First-principles data

r²SCAN run on Y₂Pd₂Si₃ (space group Cmcm, orthorhombic) finished: energy above the convex hull = 30 meV/atom, cohesive energy E_c = 5.31 eV/atom, electronic density of states at the Fermi level N(E_F) = 0.42 per eV per atom, Sommerfeld parameter γ from the bare DOS at E_F = 7.00 mJ/(mol K²), ρ = 6.25 g/cm^3